| Compound | Space group | Method | Unit cell volume (40 atoms) [Å³] |
|---|---|---|---|
| KTl2GaF6 | Fm-3m | HSE | 703.6 |